First-principles data

Q: What does r2SCAN give for Y3Ni2Cu9 (Immm)?
A: The unscreened plasma energy of the conduction electrons is 3.81 eV, the minimum principal-axis bare plasma energy ħω_p,min is 2.97 eV, the lowest volume plasmon energy Ep is 12.66 eV, the plasmonic quality factor −ε1/ε2 at 633 nm is 0.52, the percentage of solar radiation absorbed by an opaque slab is 34 % and the T_lum (film thickness 10 nm) is 28 %.

Task: estimate the r2SCAN+rVV10 result for Ti2TaS6 (P-31m).
Answer: unscreened plasma energy of the conduction electrons 2.89 eV, minimum principal-axis bare plasma energy ħω_p,min 1.16 eV, lowest volume plasmon energy Ep 0.76 eV, extent of the optically clear region above the plasmon energy 0.00 eV, percentage of solar radiation absorbed by an opaque slab 63 % and T_lum (film thickness 10 nm) 39 %

Q: What does r2SCAN+rVV10 give for Y2AgSb4 (P-4m2)?
A: The unscreened plasma energy of the conduction electrons is 5.16 eV, the minimum principal-axis bare plasma energy ħω_p,min is 2.80 eV, the lowest volume plasmon energy Ep is 14.52 eV, the plasmonic quality factor −ε1/ε2 at 633 nm is 0.05, the percentage of solar radiation absorbed by an opaque slab is 42 % and the T_lum (film thickness 10 nm) is 39 %.

Q: What does r2SCAN give for Sn2PSe (R-3m)?
A: The unscreened plasma energy of the conduction electrons is 5.94 eV, the minimum principal-axis bare plasma energy ħω_p,min is 5.61 eV, the lowest volume plasmon energy Ep is 1.14 eV, the extent of the optically clear region above the plasmon energy is 0.08 eV, the percentage of solar radiation absorbed by an opaque slab is 37 % and the T_lum (film thickness 10 nm) is 8 %.